Computed values

Task: estimate the DD-RSH-CAM result for Li at the Zn position (LiZn) in ordered ZnSiAs₀.₅P₁.₅ [C2].
Answer: acceptor ionization energy (0/1−) 0.04 eV and trap depth E_c − E_t (0/1−) 1.90 eV

Q: What does r²SCAN+rVV10 with HSE06 band edges give for N at the Te position (NTe) in BiSb₃Te₆ [R-3m] (site multiplicity 18, Wyckoff letter h, frac. coords 0.16 0.84 0.12)?
A: The acceptor ionization energy (0/1−) is 0.00 eV and the trap depth E_c − E_t (0/1−) is 0.52 eV.

Q: What does HSE06 give for a Se vacancy (VSe) in Al₂Se₃ (aluminum selenide) [Cc] (4a (0.36, 0.41, 0.12)) (remark: further charges may be stable)?
A: The trap level E_t − E_v (2+/0) is 0.92 eV and the trap depth E_c − E_t (2+/0) is 1.98 eV.

Task: estimate the DD-RSH-CAM result for a Se vacancy (VSe) in ordered ZnTe₀.₅Se₀.₅ [R3m].
Answer: trap level E_t − E_v (2+/0) 0.84 eV and trap depth E_c − E_t (2+/0) 1.16 eV

Q: What does DD-RSH-CAM give for W on Cd's site in zinc-blende CdTe [F-43m]?
A: The trap level E_t − E_v (2+/1+) is 0.79 eV and the trap depth E_c − E_t (2+/1+) is 1.18 eV.

Task: estimate the PBE0 result for La on Zr's site next to Ti on Hf's site in HfZrO4 [Pc] (an ordered alloy).
Answer: acceptor ionization energy (0/1−) 1.24 eV, trap level E_t − E_v (1−/2−) 4.28 eV and trap level E_t − E_v (2−/3−) 5.70 eV

Q: What does HSE06 give for a H interstitial defect (Hᵢ) in Y₄Zr₃O₁₂ (yttrium zirconium oxide) [P-1] (remark: further charges may be stable)?
A: The trap level E_t − E_v (1+/1−) is 3.64 eV and the trap depth E_c − E_t (1+/1−) is 2.18 eV.

Q: What does r²SCAN with HSE06 band edges give for a H interstitial defect (Hᵢ) in cuprite Cu₂O?
A: The acceptor ionization energy (0/1−) is 1.70 eV and the trap depth E_c − E_t (0/1−) is 0.33 eV.

Q: What does DD-RSH-CAM give for Ti at the Ta position (TiTa) in SrTaF₇ (strontium tantalum fluoride) [P2₁/m]?
A: The trap level E_t − E_v (1+/0) is 2.53 eV, the donor ionization energy (1+/0) is 9.19 eV, the acceptor ionization energy (0/1−) is 4.67 eV, the trap depth E_c − E_t (0/1−) is 7.04 eV and the trap level E_t − E_v (1−/2−) is 9.11 eV.

Q: What does HSE06 give for Te on Cd's site in CdZn2Te3 [Cc]?
A: The trap level E_t − E_v (1−/2−) is 1.50 eV and the trap depth E_c − E_t (1−/2−) is 0.51 eV.

Q: What does PBE0 give for interstitial H next to interstitial H in InGaZnO4 [P2/m] (an ordered alloy) (remark: at or just beyond a band edge in HSE06)?
A: The trap level E_t − E_v (2+/0) is 3.43 eV and the trap depth E_c − E_t (2+/0) is 0.25 eV.

Task: estimate the PBE0 result for Ga on Al's site next to Si on Al's site in α-Al2O3 [R-3c] (remark: some electrons of Ga_Al–Si_Al(-3) may be the host's own).
Answer: trap level E_t − E_v (1−/3−) 7.74 eV

Q: What does HSE06 give for Ni at the Ge position (NiGe) in GeO [Pca2₁]?
A: The acceptor ionization energy (0/1−) is 1.44 eV, the trap depth E_c − E_t (0/1−) is 1.27 eV, the trap level E_t − E_v (1−/2−) is 1.96 eV and the trap depth E_c − E_t (1−/2−) is 0.75 eV.

Task: estimate the DD-RSH-CAM result for a P vacancy (VP) in Sr₂ZnP₂ (strontium zinc phosphide) [Ibam] (remark: further charges may be stable).
Answer: trap level E_t − E_v (2+/1+) 0.34 eV and trap depth E_c − E_t (2+/1+) 1.27 eV

Q: What does r²SCAN+rVV10 with HSE06 band edges give for S on In's site in In2Se2S [C2/m] (site 4i at 0.12 0 0.44) (remark: The perfect crystal gains by a distortion that a defect or a carrier set off in another calculation, so it is probably unstable at 0 K, and these numbers are for the undistorted form)?
A: The trap level E_t − E_v (1+/0) is 0.87 eV, the donor ionization energy (1+/0) is 1.12 eV, the acceptor ionization energy (0/1−) is 1.02 eV and the trap depth E_c − E_t (0/1−) is 0.97 eV.

Q: What does r²SCAN with HSE06 band edges give for Eu at the Sr position (EuSr) in SrMg₃SiN₄ [I4₁/a]?
A: The trap level E_t − E_v (1+/0) is 1.47 eV, the donor ionization energy (1+/0) is 2.29 eV, the acceptor ionization energy (0/1−) is 3.75 eV and the trap depth E_c − E_t (0/1−) is 0.01 eV.

Task: estimate the r²SCAN+rVV10 with HSE06 band edges result for I vacancy in Ac3Si2S8I [C2/c].
Answer: trap level E_t − E_v (1+/1−) 2.94 eV and trap depth E_c − E_t (1+/1−) 1.06 eV

Task: estimate the HSE06 result for Mg on Cu's site in CuMgInTe3 [Cm].
Answer: trap level E_t − E_v (1+/0) 1.40 eV and donor ionization energy (1+/0) 0.02 eV

Q: What does r²SCAN+rVV10 with HSE06 band edges give for a Mg vacancy (VMg) in ordered Mg₀.₂₅Hg₀.₂₅Zn₀.₅Se [I-42m] (remark: further charges may be stable)?
A: The trap level E_t − E_v (2+/0) is 0.30 eV, the trap depth E_c − E_t (2+/0) is 1.68 eV, the acceptor ionization energy (0/1−) is 0.80 eV, the trap depth E_c − E_t (0/1−) is 1.17 eV, the trap level E_t − E_v (1−/2−) is 0.84 eV and the trap depth E_c − E_t (1−/2−) is 1.14 eV.

Q: What does HSE06 give for Co at the Al position (CoAl) in Sr₂TbAlSe₅ (strontium terbium aluminum selenide) [Cmc2₁] (remark: 4f levels left out)?
A: The acceptor ionization energy (0/1−) is 0.31 eV and the trap depth E_c − E_t (0/1−) is 2.15 eV.

Q: What does HSE06 give for Al vacancy in α-AlF3 [R-3c] (remark: further charges may be stable)?
A: The trap level E_t − E_v (1−/2−) is 3.88 eV, the trap depth E_c − E_t (1−/2−) is 6.64 eV, the trap level E_t − E_v (2−/3−) is 4.72 eV and the trap depth E_c − E_t (2−/3−) is 5.80 eV.

Task: estimate the HSE06 result for Li on Hg's site in cinnabar (HgS) [P3221].
Answer: acceptor ionization energy (0/1−) 1.07 eV and trap depth E_c − E_t (0/1−) 1.23 eV

Task: estimate the HSE06 result for an Ir vacancy (VIr) in IrSiS [P2₁/c].
Answer: trap level E_t − E_v (1+/0) 0.75 eV, donor ionization energy (1+/0) 1.06 eV, acceptor ionization energy (0/1−) 1.08 eV and trap depth E_c − E_t (0/1−) 0.73 eV

Q: What does HSE06 give for a Sr self-interstitial (Srᵢ) in Sr₂O(CN₂) [R-3m] (remark: further charges may be stable)?
A: The trap level E_t − E_v (2+/1+) is 2.94 eV, the trap depth E_c − E_t (2+/1+) is 1.98 eV, the trap level E_t − E_v (1+/0) is 3.54 eV and the donor ionization energy (1+/0) is 1.38 eV.

Task: estimate the r²SCAN with HSE06 band edges result for a Bi vacancy (VBi) in orthorhombic Bi₂SiO₅ [Cmc2₁] (remark: further charges may be stable).
Answer: trap level E_t − E_v (3+/2+) 0.08 eV, trap depth E_c − E_t (3+/2+) 3.94 eV, trap level E_t − E_v (2+/1+) 0.90 eV, trap depth E_c − E_t (2+/1+) 3.12 eV, trap level E_t − E_v (1+/3−) 1.22 eV and trap depth E_c − E_t (1+/3−) 2.81 eV

Task: estimate the r²SCAN+rVV10 with HSE06 band edges result for Li at the Hg position (LiHg) in HgIn₄P₄S [R3m].
Answer: acceptor ionization energy (0/1−) 0.04 eV and trap depth E_c − E_t (0/1−) 1.13 eV

Task: estimate the DD-RSH-CAM result for interstitial V in Zn4V2O9 [P21] (remark: further charges may be stable).
Answer: trap level E_t − E_v (2+/1+) 2.14 eV and trap depth E_c − E_t (2+/1+) 3.51 eV

Task: estimate the r²SCAN with HSE06 band edges result for S at the N position (SN) in Sr₂NbN₃ (strontium niobium nitride) [C2/c] (Wyckoff position 8f (0.17, 0.34, 0.37)).
Answer: trap level E_t − E_v (1+/0) 2.38 eV and acceptor ionization energy (0/1−) 2.82 eV

Q: What does r²SCAN with HSE06 band edges give for antisite vanadium on the Sn sublattice in SrSnV₂O₈ (strontium tin vanadium oxide) [C2/c]?
A: The trap level E_t − E_v (1+/0) is 2.31 eV, the donor ionization energy (1+/0) is 2.54 eV, the acceptor ionization energy (0/1−) is 3.36 eV, the trap depth E_c − E_t (0/1−) is 1.50 eV, the trap level E_t − E_v (1−/2−) is 4.52 eV and the trap depth E_c − E_t (1−/2−) is 0.33 eV.

Q: What does HSE06 give for Mg at the Y position (MgY) in weberite-type Y₃TaO₇ [C222₁] (crystallographic site 8c, frac. coords. [0.23, 0.27, 0.26])?
A: The trap level E_t − E_v (3+/2+) is 0.73 eV, the trap depth E_c − E_t (3+/2+) is 4.41 eV, the trap level E_t − E_v (2+/1+) is 1.00 eV, the trap depth E_c − E_t (2+/1+) is 4.14 eV, the trap level E_t − E_v (1+/1−) is 1.11 eV and the trap depth E_c − E_t (1+/1−) is 4.03 eV.

Task: estimate the HSE06 result for Nb at the Mo position (NbMo) in ZnMo₂O₇ (zinc molybdenum oxide) [P2₁] (2a (0.39, 0.62, 0.34)) (remark: further charges may be stable).
Answer: trap level E_t − E_v (1+/1−) 1.85 eV and trap depth E_c − E_t (1+/1−) 3.00 eV

Task: estimate the r²SCAN with HSE06 band edges result for Dy at the Li position (DyLi) in Li₈Ta₂O₉ (lithium tantalum oxide) [P-1] (on the 2i (0.29, 0.63, 0.05) site) (remark: further charges may be stable; 4f levels left out).
Answer: trap level E_t − E_v (2+/1+) 4.73 eV, trap depth E_c − E_t (2+/1+) 0.83 eV, trap level E_t − E_v (1+/0) 5.05 eV and donor ionization energy (1+/0) 0.51 eV